Calculated properties

Compound; Symmetry; Theory; Result
ZrMnNi4; F-43m; r2SCAN; "unscreened plasma frequency 3.25 eV; RMS Fermi velocity 3.00 ×10⁵ m/s; figure of merit ρ0λ 15.5 ×10⁻¹⁶ Ω m²; current spin polarisation P -2 %"
Ti2W2Rh; I4/mmm; r2SCAN; "unscreened plasma frequency 3.88 eV; RMS Fermi velocity 4.91 ×10⁵ m/s; figure of merit ρ0λ 17.9 ×10⁻¹⁶ Ω m²; smallest principal plasma frequency 2.34 eV; largest principal value of ωp 4.45 eV; best-axis ρλ 13.3 ×10⁻¹⁶ Ω m²"